Simulation summary

YRhP (Pnma) by DFT-PBE => total spin moment 0.00 μB/formula unit
RbSiN2H (Pca21) by r2SCAN+rVV10 => total spin moment 0.00 μB/formula unit
La2BN3 (Cmcm) by DFT (r2SCAN) => total spin moment 0.00 μB/formula unit
KBaCl<sub>3</sub> (P3m1) by hybrid DFT (HSE06) => total spin moment 0.00 μB/formula unit
Cu<sub>6</sub>GeSi<sub>2</sub>S<sub>9</sub> (Cc) by DFT (r2SCAN) => total spin moment 0.00 μB/formula unit
GdZnIn<sub>2</sub> (C2/m) by DFT (r2SCAN) (remark: the magnetic order is undecided) => total spin moment 0.00 μB/formula unit
Sc<sub>2</sub>V<sub>3</sub>O<sub>8</sub> (C2/m) by TM (remark: other calculations of this phase find no net moment) => total spin moment 5.00 μB/formula unit
La4Mn3O12 (Im-3m) by DFT (r2SCAN) => total spin moment 0.00 μB/formula unit